Simulation summary

r2SCAN meta-GGA predicts that CsTb(CO3)2 (C2/c) has an electron density of states mass of 1.2 m_e, an effective density of conduction states at 300 K of 3.2e+19 per cm³, a distance to the next conduction band of 0.24 eV, a hole mass of 3.5 m_e, a hole density of states mass of 5.9 m_e and an effective density of valence states at 300 K of 3.6e+20 per cm³.
r2SCAN meta-GGA predicts that ZnPd3La3 (Cmcm) has a field gradient Vzz (Zn) of 7.83 ×10²¹ V/m², a field gradient's asymmetry (Zn) of 0.27, a quadrupole coupling size (Zn) of 23.1 MHz and a highest NQR line (Zn) of 6.83 MHz.
r²SCAN shifted to the HSE06 gap predicts that RbSO3F (Pnma) has a refractive index at long wavelengths of 1.49, an electronic permittivity of 2.23, a refractive index at 589 nm of 1.50, a birefringence at long wavelengths of 0.020, a birefringence at 589 nm of 0.021 and a Abbe number of 88.
r2SCAN meta-GGA predicts that Y4NiSeS2 (P2/m) has a plasma frequency of 2.75 eV, a rms Fermi velocity of 3.51 ×10⁵ m/s, a resistivity times mean free path of 24.4 ×10⁻¹⁶ Ω m², a lowest plasma frequency of 2.51 eV, a highest plasma frequency of 3.10 eV and a resistivity times mean free path along best axis of 20.0 ×10⁻¹⁶ Ω m².